SiO2 (C222)
functional: r2SCAN
shear modulus μ: 23.8 GPa
Young's modulus: 51.5 GPa
transverse contraction ratio: 0.08
calculated density: 1.91 g/cc
bulk modulus −V(∂P/∂V): 18.6 GPa
AU: 2.3
expt.: SiO2 (amorphous): Young's modulus = 72.4 GPa (fiber); SiO2 (amorphous, fused quartz fiber): density = 2.2 g/cm³; SiO2 (amorphous, fused quartz): shear modulus = 31.2 GPa (298 K); SiO2 (amorphous, fused silica): bulk modulus = 36.9 GPa (Corning 7940); SiO2 (amorphous, vitreous): Poisson's ratio = 0.17 (298 K)

Zr2Te3 (C2/m)
functional: r²SCAN+rVV10
shear modulus μ: 34.7 GPa
Young's modulus: 86.1 GPa
transverse contraction ratio: 0.24
calculated density: 6.67 g/cc
bulk modulus −V(∂P/∂V): 55.5 GPa
AU: 0.98